Calculated properties

formula	symmetry	theory	result
rhombohedral Nb9B2C8	R-3m, no. 166	r²SCAN	cell volume (hexagonal axes) 623.0 Å³; number of formula units Z 3
Ca4ZnO5	C2/m	r²SCAN	cell volume (20 atoms) 258.0 Å³; volume per atom 12.90 Å³
monoclinic LaAcFeN3	P21/m, no. 11	r²SCAN	cell volume 214.6 Å³; number of formula units Z 2
tetragonal Ba3In2O5F2	I4/mmm, no. 139	PBEsol	cell volume (24 atoms) 395.0 Å³
monoclinic AuPb4P2	C2/m, no. 12	HSE06	cell volume (14 atoms) 390.8 Å³
tetragonal YC2	I4/mmm	r²SCAN	cell volume 83.58 Å³; number of formula units Z 2; volume per atom 13.93 Å³
cubic AgGeSb	F-43m, no. 216	optB88-vdW	cell volume 298.8 Å³; number of formula units Z 4
triclinic CsK2CoF6	P-1, no. 2	r2SCAN+U	cell volume (20 atoms) 346.0 Å³
monoclinic K2Ag2SiGeO6	C2, no. 5	PBEsol	cell volume 352.7 Å³; number of formula units Z 2
orthorhombic La2YbNiPt2Pb3	Amm2, no. 38	r²SCAN	cell volume 425.0 Å³; number of atoms in the cell 18; volume per atom 23.61 Å³
tetragonal Hf2TiCN2	I4/mmm, no. 139	PET-OMAD-S (machine-learned potential)	cell volume (12 atoms) 132.1 Å³
rhombohedral SnSb2Se2Te2	R3m, no. 160	rev-vdW-DF2	cell volume (hexagonal axes, 21 atoms) 630.9 Å³